DFT results

1. Ti/BeTe (110) stack: r2SCAN with HSE06 band edges (remark: this method failed a lab check: a barrier's change between two contacts on one III–V crystal; this method failed a lab check: a barrier's change between two nitrides or other such compounds on Si or Ge) electron barrier 1.36 eV, hole barrier 1.05 eV
2. ZrSi/Si (111) stack, with Zn segregation: r2SCAN with HSE06 band edges (remark: this method failed its lab check) electron barrier 0.48 eV, hole barrier 0.64 eV
3. Be/ZnSe (001) stack: r2SCAN with HSE06 band edges (remark: this method failed a lab check: a barrier's change between two contacts on one III–V crystal; this method failed a lab check: a barrier's change between two nitrides or other such compounds on Si or Ge) electron barrier 0.88 eV, hole barrier 1.42 eV
4. Fm-3m Ag(111) on P63/mmc Na3As(0001): r2SCAN+rVV10 with HSE06 band edges (remark: this method failed a lab check: a barrier's change between two metals on one substrate) electron barrier -0.216 eV, hole barrier 0.932 eV
5. hexagonal Ti (10-10)/M'-GdTaO₄ (010) contact: r2SCAN+rVV10 with HSE06 band edges (remark: this method failed a lab check: a barrier's change between two metals on one substrate; 4f levels left out) electron barrier 1.33 eV, hole barrier 4.27 eV
6. cubic TbHg (110)/monoclinic Cu₂GeS₃ (010) contact: r2SCAN+rVV10 with HSE06 band edges (remark: this method failed a lab check: a barrier's change between two metals on one substrate; 4f levels left out) electron barrier 0.250 eV, hole barrier 0.980 eV
7. orthorhombic Zr₃AlN (010)/orthorhombic TlI (010) contact: r2SCAN+rVV10 with HSE06 band edges (remark: this method failed a lab check: a barrier's change between two metals on one substrate) electron barrier 0.654 eV, hole barrier 1.60 eV
8. amorphous Sc₀.₅Si₀.₅O₁.₅N₀.₁₇ on GaN: r2SCAN with hybrid band edges (remark: a learned potential made the glass; this method failed a lab check: barrier for electrons) electron barrier 2.803 eV